Simulation summary

hexagonal TaNbP2 (tantalum niobium phosphide) (space group P-6m2) | PET-OMat-S (machine-learned potential) (remark: doubtful: it relaxed to a cell whose proportions differ from the given one's by over 8%) | unit-cell volume 131.7 Å³ | number of atoms in the cell 8
Cr3Si-type Nb3Rh | hybrid DFT (HSE06) | unit-cell volume 134.0 Å³ | number of atoms in the cell 8 | volume per atom 16.76 Å³
cubic Ga4BiSb3 (gallium bismuth antimonide) (space group P-43m) | DFT (r2SCAN) | unit-cell volume 236.9 Å³ | number of formula units Z 1 | volume per atom 29.61 Å³
CaCu10Ag (space group Pmmm) | DFT (r2SCAN) | unit-cell volume (Z = 1) 168.4 Å³ | volume per atom 14.03 Å³
KPO3 (space group Pnma) | hybrid DFT (HSE06) | unit-cell volume (Z = 4) 334.4 Å³
trigonal TiNbVN3 (titanium niobium vanadium nitride) (space group P3m1) | DFT (PBE) | unit-cell volume 58.87 Å³ | number of atoms in the cell 6
tetragonal Cu4Sb (copper antimonide) (space group I4/m) | hybrid DFT (HSE06) | unit-cell volume 142.3 Å³ | number of formula units Z 2
cubic Ir-Pd-Cu-Ga compound IrPdCuGa (space group F-43m) | DFT (r2SCAN) | unit-cell volume 215.4 Å³ | number of formula units Z 4
orthorhombic RaAcCuTe3 (radium actinium copper telluride) (space group Cmcm) | r2SCAN+rVV10 | unit-cell volume 859.0 Å³ | number of atoms in the cell 24
rhombohedral B2Bi5Ga2In (space group R3m) | DFT (PBEsol) | unit-cell volume (hexagonal axes, Z = 3) 843.7 Å³
trigonal O2Pu2S (space group P-3m1) | PET-OMat-S+D3(BJ) (machine-learned potential) | unit-cell volume 81.71 Å³ | number of formula units Z 1
rhombohedral MgHg3Te4 (magnesium mercury telluride) (space group R3m) | DFT (r2SCAN) | unit-cell volume (hexagonal axes) 842.5 Å³ | number of formula units Z 3 | volume per atom 35.10 Å³
orthorhombic Nb2TiVO8 (niobium titanium vanadium oxide) (space group Cmm2) | PET-OMat-S (machine-learned potential) | unit-cell volume (24 atoms) 281.5 Å³
Ge5Si (space group P3m1) | PET-OMat-S (machine-learned potential) | unit-cell volume 139.4 Å³ | number of formula units Z 1
rhombohedral Ba-Rh-Ir-Ga compound BaRh2IrGa4 (space group R-3m) | DFT (r2SCAN) | unit-cell volume (hexagonal axes, Z = 3) 451.7 Å³ | volume per atom 18.82 Å³
orthorhombic Ti-Mo compound Ti3Mo5 (space group Cmmm) | EAM (force field) | unit-cell volume (Z = 2) 259.1 Å³